{"formula": "intermetallic Co3Pd5", "sg": "P4/mmm", "xc": "LDA", "μ_orb of the most magnetic element [Bohr magnetons]": 0.093, "ν (Hill average)": 0.312, "longitudinal wave velocity of the polycrystalline aggregate [km s⁻¹]": 5.637, "isotropic aggregate VS [km s⁻¹]": 2.946, "elastic-constant Debye temperature TD [K]": 419.7}